{"compound": "zeta-Ta4C3", "method": "r²SCAN+rVV10", "unit-cell volume (hexagonal axes) [Å³]": 256.2, "number of atoms in the cell": 21}
{"compound": "orthorhombic Ge3O5", "space_group": "Pbca", "method": "DFT-r2SCAN", "unit-cell volume (64 atoms) [Å³]": 705.9, "volume per atom [Å³]": 11.03}